With r²SCAN+rVV10, we obtain for tetragonal Rb3Hg2Br5Cl2 (I4/mmm) a theoretical direct band gap with SOC of 1.19 eV.
With r²SCAN+rVV10, we obtain for orthorhombic Sr2InGaSe5 (Cmc2_1) a mean Bader atomic volume of strontium of 19.3 Å^3, a mean Bader atomic volume of indium of 17.5 Å^3, a mean Bader atomic volume of gallium of 14.2 Å^3 and a mean Bader atomic volume of selenium of 33.1 Å^3.
Calculations on a self-trapped hole in smithsonite (ZnCO3) (R-3c) with r²SCAN yield an E_ST of 0.37 eV, an E_t − E_v of 1.20 eV, a lattice distortion energy of 0.83 eV and a barrier height for site-to-site hopping of 0.22 eV.
With r²SCAN, we obtain for triclinic CaSn2O5 (P-1) (evaluated at temperature T = 600 K) a single-grain lattice thermal conductivity κ_l (a axis, 100 nm grain) of 2.1 W/m-K, a lattice thermal conductivity κ_L of an individual 100 nm crystallite along the b axis of 1.7 W/m-K and a grain-interior phonon thermal conductivity parallel to c at 100 nm grain size of 1.6 W/m-K.